Sc2S3 (space group R-3c) by TASK -> calculated TASK lowest direct band gap minus fundamental band gap 0.19 eV
BaSn2P2 (space group P42mc) by TASK -> calculated TASK lowest direct band gap minus fundamental band gap 0.18 eV